Simulation summary

Crystal	Symmetry	Case	Theory	Remark	Result	measured
Pd2CaB	P6_222, No. 180	-	r2SCAN meta-GGA	-	volume-normalised absorption cross-section of a small spherical particle in water over 400–700 nm 24 μm²/μm³; volume-normalised absorption cross-section of a small spherical particle in water over 700–1350 nm 6.0 μm²/μm³	-
ZnPd7Sb2As2	I4/mmm, No. 139	-	GAM	doubtful: it includes the strain energy of another functional's geometry	formation energy -0.2 eV atom⁻¹	-
AlGa2N2As	Cm, No. 8	in the unit cell of Ga2AlN2P	DFT (PBEsol)	-	DOS within ~0.2 eV of E_F 0.072 states/eV per atom	-
D03 triiron silicide	-	-	DFT (PBE)	-	formation energy -0.3 eV atom⁻¹	formation enthalpy = -93.8 kJ/mol (298 K)
Al2InAuBa	I4mm, No. 107	-	r2SCAN meta-GGA	-	real dielectric function ε_1(633 nm) -5.3; imaginary part of the dielectric function at 633 nm 22	-
Ag3BiSb2S6	P-1	-	r2SCAN meta-GGA	-	bulk modulus divided by modulus of rigidity 2.61; longitudinal wave velocity 3.21 km/s; v_t 1.61 km/s; average elastic wave velocity v_m 1.81 km/s; θ_D 189 K; minimum phonon thermal conductivity 0.44 W/(m K)	-
GaAuK2	R3m, No. 160	-	r2SCAN+rVV10	-	energy of exfoliation 16.1 meV/Å^2; exfoliation energy E_exf (dispersion term omitted) 12.14 meV/Å^2	-
ZrInS2	R3m, No. 160	-	r2SCAN meta-GGA	-	R at λ = 450 nm 42 %; R at λ = 550 nm 27 %; R at λ = 633 nm 15 %; R at λ = 650 nm 19 %	-
AlMnCrB2	Amm2, No. 38	-	r2SCAN meta-GGA	-	elastic constant C11 368 GPa; elastic constant C12 70.1 GPa; elastic constant C13 87.4 GPa; elastic constant C22 421 GPa; elastic constant C23 68.6 GPa; elastic constant C33 339 GPa	-
HfTa2C3	Immm	-	PBEsol+SOC	-	unscreened plasma energy ħω_pl 6.7 eV; rms electron speed at E_F 0.83 ×10⁶ m/s; total DOS at the Fermi level (both spins) 0.28 per eV per atom; electron-phonon coupling strength 0.59; transport electron-phonon coupling constant 0.73; λ_tr-weighted median phonon energy 19 meV	-
MnLuF6	I4/mmm, No. 139	-	r2SCAN+U	-	V/N 17 A^3/atom	-
LaS2H	P2_1/m, No. 11	-	r2SCAN meta-GGA	elastically unstable	elastic constant C11 87.1 GPa; elastic constant C12 31.6 GPa; elastic constant C13 35.9 GPa; elastic constant C22 65.5 GPa; elastic constant C23 26.2 GPa; elastic constant C33 73.4 GPa	-
Be3ZnSe4	P-43m, No. 215	-	r2SCAN meta-GGA	signs depend on the cell's orientation	piezoelectric matrix element e14 (stress-charge form) -0.18 C m⁻²	-
Ga2GeBr8	C2/m, No. 12	-	HSE06 hybrid DFT	-	theoretical band-gap energy 3.6 eV	-
Cu2O2F	C2/c	-	r2SCAN meta-GGA	-	total magnetic moment per atom 0.0 μ_B/atom	-
rubidium monofluorophosphate (Rb2PO3F)	Pnma, No. 62	electron transport	r2SCAN+SOC	-	thermoelectric power (TEP) at 600 K with doping of 1e+18 per cubic centimetre -491 uV/K; thermoelectric power (TEP) at 600 K with doping of 1e+19 per cubic centimetre -295 uV/K; thermoelectric power (TEP) at 600 K with doping of 1e+20 per cubic centimetre -122 uV/K	-
InAlCu2V2	P4mm, No. 99	m/n superlattice, m = 1, n = 1	rSCAN	-	DOS within ~0.4 eV of E_F 0.537 states/eV per atom	-
Ti3PdS6	R-3, No. 148	-	r2SCAN meta-GGA	-	bulk modulus B_0 70 GPa	-
LiMnO5P	P-1, No. 2	-	r2SCAN+U	-	electron effective mass 2.90 m0	-
hafnium trisulfide (HfS3)	Cmcm, No. 63	-	r2SCAN+rVV10 shifted to the HSE06 gap	-	long-wavelength limit of the optical refractive index n_∞ 2.67; high-frequency dielectric constant 7.11; n(589 nm) 2.87; double refraction at long wavelengths 0.285; birefringence at a wavelength of 589 nm 0.336; photon energy at which the direct absorption coefficient reaches 1 μm⁻¹ 2.39 eV	-
Al3BN4	P-43m, No. 215	+0.5% isotropic strain within the (110) plane	r2SCAN meta-GGA	-	static ε_r 10	-
a-Se76S14As10	-	-	r2SCAN+rVV10	a learned potential made the glass; its conductivities tend to be high	minimum thermal conductivity κ_min at 300 K from the Cahill model 0.24 W/(m K); high-T Cahill-Watson-Pohl minimum thermal conductivity 0.24 W/(m K); P-wave velocity V_P 2.04 km/s; transverse sound speed c_T 1.09 km/s	-
MgCa2Ge2	P4/mbm, No. 127	-	r2SCAN meta-GGA	-	formation energy -0.6 eV atom⁻¹	-
Al2In	R-3m, No. 166	-	DFT-LDA	-	V/N 22 A^3/atom	-
Hf6Nb2WIn3	Cmmm	-	DFT (PBEsol)	-	frequency of the lowest Γ-point optical mode (negative values denote imaginary frequencies) 58.77 cm^-1	-
Mn8MoNb3	P1, No. 1	-	r2SCAN meta-GGA	-	elastic constant C11 246 GPa; elastic constant C12 45.9 GPa; elastic constant C13 61.0 GPa; elastic constant C22 246 GPa; elastic constant C23 48.8 GPa; elastic constant C33 254 GPa	-
Mg4Cd3S6Se	R3m, No. 160	-	PET-MAD-S 1.6 (machine-learned potential)	without LO-TO splitting	ω_max(Γ) 397 cm^-1	-
AlZn11Ba	C2/m, No. 12	-	r2SCAN meta-GGA	-	imaginary part of the interband dielectric function at 0.5 eV 84; imaginary part of the interband dielectric function at 0.75 eV 69; imaginary part of the interband dielectric function at 1 eV 69; imaginary part of the interband dielectric function at 1.25 eV 63; imaginary part of the interband dielectric function at 1.5 eV 54; imaginary part of the interband dielectric function at 2 eV 38	-
SnMnMg	P4/nmm, No. 129	-	r2SCAN meta-GGA	-	Mn-site μ_spin magnitude (incl. SOC) 3.88 Bohr magnetons	-
PtCeBa2O6	Fm-3m, No. 225	-	r2SCAN meta-GGA	-	first-order pressure coefficient of the electronic gap 20.2 meV/GPa; theoretical band-gap deformation potential dE_g/d ln V -3.09 eV; theoretical hydrostatic deformation potential of the lowest direct gap (dE/d ln V) -3.09 eV; bulk modulus of elasticity 153 GPa	-
Ti2MgO4 spinel	Fd-3m, No. 227	(110)-plane biaxial strain: +3%, cell clamped out of plane	DFT-LDA	-	DOS within ~0.4 eV of E_F 0.636 states/eV per atom; energy relative to the unstrained structure 24.29 meV per atom; average in-plane stress (σ_xx + σ_yy)/2 (tensile > 0) 11.61 GPa	-
copper(I) sulfate (Cu2SO4)	C2/c, No. 15	-	r2SCAN meta-GGA	-	vibrational frequency with the highest IR intensity 1051 cm^-1; IR intensity of the most intense mode 1183 km/mol; combined IR intensity of all vibrational modes 2985 km/mol; maximum polar-mode LO frequency ω_LO 1145 cm^-1	-